First-principles data

| Formula | Symmetry | Method | Volume of the unit cell (22 atoms) [Å³] |
|---|---|---|---|
| orthorhombic intermetallic Mg3Au4In4 | Immm | r²SCAN | 455.0 |